Calculations on GaFeMo (I4mm) with LDA (remark: doubtful) yield a density of states within about 0.2 eV of the Fermi level of 0.745 states/eV per atom and a mean Fermi velocity of 2.999 10⁵ m/s.
With MS2, we obtain for PbSn2Si (I-42d) a theoretical band gap of 0.00 eV.